Simulation summary

| Compound | Symmetry | Case | Method | Remark | Result |
|---|---|---|---|---|---|
| Pb3SnS2Te2 | P3m1 | at 6 GPa | r²SCAN+SOC | - | density of states within about 0.2 eV of the Fermi energy 0.381 states/eV per atom |
| Ti₃WPt₂ | P4/mmm, No. 123 | - | HISS | - | density of states within about 0.2 eV of the Fermi energy 0.510 states/eV per atom |
| ordered Mg₀.₈Zn₀.₂Ga | P4/mmm, No. 123 | - | r²SCAN | - | formation energy -0.06 eV/atom |
| beta-Si₃N₄ | - | (Hf_Si + B_Si) complex | HSE06 | some electrons of B_Si–Hf_Si(-2) may be the host's own | (-1/-2) level relative to the valence band maximum 5.16 eV; (-1/-2) level's depth below the conduction band minimum 0.61 eV |
| φ-AgIn2 | I4/mcm | - | TASK | - | density of states within about 0.2 eV of the Fermi energy 0.355 states/eV per atom |
| CaPo | Fm-3m, No. 225 | calculated at 300 K | r²SCAN+rVV10 | - | median free path of the heat carriers 53 nm; median heat-carrier speed 1.6 km s⁻¹; median lifetime of heat-carrying phonons 32 ps |
| La2Pd3PtSn4 | P-4m2 | - | r²SCAN | - | electric field gradient V_zz at La 2.27 ×10²¹ V/m²; η of the EFG at La 0.46; magnitude of C_Q(La) 11.3 MHz; highest NQR transition frequency for La 2.37 MHz |
| VPd2 | Immm | - | HSE06 | - | frequency of the lowest Γ-point optical mode (negative values denote imaginary frequencies) 136.6 cm⁻¹ |
| SrGaO | P2₁/m, No. 11 | - | r²SCAN | - | cell volume per atom 17.6 Å^3/atom |
| HfS2 | R-3m | - | HSE06 with spin–orbit coupling | - | Seebeck coefficient at zero doping and 900 K with 1/τ(E) ∝ DOS(E) -508 μV K⁻¹ |
| ferroelectric orthorhombic zirconia (100)/silica (110) [I-42d] | - | - | r²SCAN+rVV10 | - | shortest interfacial contact distance 1.63 angstrom; interface dipole -1.11 eV |
| Sr₂InGa₂ | P4/mbm, No. 127 | - | r²SCAN | - | Re(ε) at 633 nm -4.9; imaginary permittivity ε″ at 633 nm 14 |
| Ca₂HgAs₂ | Cmc2₁, No. 36 | - | r²SCAN+rVV10 | - | VB1–VB2 splitting 0.10 eV |
| CsCu₂Sc₃Te₆ | C2/m, No. 12 | - | r²SCAN with spin–orbit coupling | The undoped crystal's own electrons and holes change the coefficient by 10 μV/K or more up to 10¹⁹ per cm³ at 300 K, up to 10¹⁹ at 600 K and up to 10²⁰ at 900 K, and the second set's often at heavier doping and lower temperature too. Those values hang on the gap, and on giving electrons and holes the same relaxation time. r2SCAN usually makes a gap too narrow. HSE06 gives these bands a gap of 0.47 eV | thermopower S (undoped, T = 300 K) 56 μV K⁻¹; thermopower S (undoped, T = 600 K) 25 μV K⁻¹; thermopower S (undoped, T = 900 K) 12 μV K⁻¹ |
| Na₂Pd₃O₄ | Immm, No. 71 | +2% [001] uniaxial strain, lateral dimensions fixed | PBEsol | - | frequency of the lowest Γ-point optical mode (negative values denote imaginary frequencies) 73.09 cm⁻¹ |
| La₆CN₂ | C2/m, No. 12 | - | r²SCAN+rVV10 | - | net spin moment 0.10 μ_B/atom |
| Mg₂CdSe₃ | Cc, No. 9 | temperature: 300, mass of: Cd, mass: 24.3 | Boltzmann equation in r²SCAN+rVV10, with Cd's mass set to 24.3 | - | average lattice thermal conductivity at room temperature (BTE, r2SCAN) with the atomic mass of one element changed 12.37 W m-1 K-1; maximum directional κ_L at room temperature from the r2SCAN phonon Boltzmann transport equation with one element's mass modified 12.90 W m-1 K-1; lattice thermal conductivity along the least conductive direction at room temperature (BTE, r2SCAN, one element's atomic mass modified) 11.80 W m-1 K-1; κ_lat anisotropy ratio (max/min) at room temperature from the r2SCAN phonon BTE with mass substitution on a single element 1.09; direction-averaged κ_L at room temperature without isotope scattering (r2SCAN phonon BTE, modified atomic mass for one element) 12.89 W m-1 K-1; mean fractional linewidth ⟨Γ/ω⟩ at room temperature from the phonon BTE (r2SCAN, one element assigned a different mass) 0.90 % |
| Mn2TiAl | P4/mmm | - | r²SCAN | - | Mn 3d projected DOS at the Fermi level (states/eV per Mn atom) 0.38; Ti 3d projected DOS at the Fermi level (states/eV per Ti atom) 0.49; Al 3p projected DOS at the Fermi level (states/eV per Al atom) 0.20 |
| Ni3Ge4 | C2/m | - | r²SCAN | - | median phonon energy weighted by contribution to the resistivity at 77 K 14 meV |
| Ni₃Pd₂Pt | P-1, No. 2 | - | r²SCAN | - | magnetic polarization J 0.53 T; P(E_F) -68 % |
| RhGeTe(001) surface | Pbca, No. 61 | film thickness 11.5 Å | HSE06 | - | calculated energy gap 0.75 eV |
| HfIr2Al3 | Pmc21 | - | r²SCAN | - | ρλ along the worst axis 30.5 ×10⁻¹⁶ Ω m² |
| NiIrZnGa | F-43m, No. 216 | - | r²SCAN with spin–orbit coupling | - | spin magnetization 0.07 T |
| Cs₂AuP | Cmcm, No. 63 | - | PBEsol | - | cell volume per atom 33.5 Å^3/atom |
| Li₆HfZr₂N₆ | P-31m, No. 162 | - | r²SCAN shifted to the HSE06 gap | - | E_onset (direct absorption, α = 1/μm) 3.58 eV; calculated absorption edge offset above E_g 0.77 eV; E_onset (direct absorption, α = 10/μm) 3.69 eV; α at 589 nm (direct transitions only) 0.00 per μm; ideal solar cell efficiency η (thickness L = 0.5 μm, direct absorption) 0.7 % |
| Ca3YS4 | Pmmm | - | r²SCAN | - | formation energy -2.40 eV/atom |
| amorphous Si95Mg5 oxynitride with 15% N | - | - | HSE06 | a learned potential made the glass | calculated band gap including tail states 4.548 eV |
| Y₃MgAgAu₂Ga₂ | Amm2, No. 38 | - | r²SCAN | - | shear modulus G 29.9 GPa; Young's modulus (Y) 80.5 GPa; Poisson's coefficient ν 0.34; crystal density 8.04 g cm⁻³; B 86.1 GPa; universal elastic anisotropy index 3.2 |
| Ca₄Hf₄O₁₁ | Pm, No. 6 | calculated at 600 K | r²SCAN | - | phonon frequency at 50% of cumulative κ_lat (grain size 100 nm) 61 cm⁻¹; phonon frequency at 90% of cumulative κ_lat (grain size 100 nm) 352 cm⁻¹ |
| TmHfN₂(10-14) surface | R-3m, No. 166 | - | PBEsol | - | surface energy γ 1.51 J/m² |
| Al₇As₄Sb₃ | R3m, No. 160 | - | HISS | - | calculated direct band gap 1.651 eV; harmonic mean of the directional hole effective masses 0.302 mₑ |
| P63/mmc Zr(10-10) on Pca21 HfO2(100) | - | - | r²SCAN+rVV10 | - | shortest interfacial contact distance 2.06 angstrom; interface dipole -0.44 eV |